* PtTe2/diamond(110) interface: r²SCAN interface energy per unit area 3.71 J/m²
* La2Zn3In5 [Ibam, no. 72]: r²SCAN electric field gradient (EFG) Vzz at lanthanum nuclei 4.91 ×10²¹ V/m², electric field gradient asymmetry η at the lanthanum nucleus 0.08, magnitude of the La quadrupole coupling constant 24.4 MHz, maximum lanthanum nuclear quadrupole resonance (NQR) frequency 5.24 MHz
* Rb2TcCl6 [Fm-3m, no. 225]: r²SCAN+rVV10 shortest Tc–Cl bond length 2.36 Å, shortest Rb–Cl bond length 3.49 Å
* Al4As2O9 [Pbam], at 600 K: r²SCAN κL,a 6.3 W/(m K), κL along b 7.3 W/(m K), lattice thermal conductivity κl in the c direction 9.7 W/(m K)